Simulation summary

## Mg2Y2AgAu3 (I4mm, No. 107)
HSE06 hybrid DFT results
volume of the unit cell: 333.5 Å³
number of formula units Z: 2

## Y2Sc4InN7 (I4mm, No. 107)
MACE-MPA-0+D3(BJ) (machine-learned potential) results
volume of the unit cell (Z = 2): 348.9 Å³

## SnPt2S2Se4 (C2, No. 5)
r2SCAN+D3(BJ) results
volume of the unit cell: 412.4 Å³
number of atoms in the cell: 18

## Ba3OTe2 (Pnma, No. 62)
r2SCAN+rVV10 results
volume of the unit cell (24 atoms): 871.9 Å³